Compound; Space group; Functional; 4p-projected local density of states at the Fermi level per eV per germanium atom
LaPaPt2Ge2; P-3m1; r2SCAN meta-GGA; 0.13